Simulation summary

BiSbV2O8 (space group #89) was studied in PBE+U, where its conventional cell volume equals 152.0 Å³ and its number of formula units Z equals 1.

Within DFT (PBEsol), TiNi2Si3 (space group R3m) is found to have a conventional cell volume (hexagonal axes, 18 atoms) of 244.0 Å³.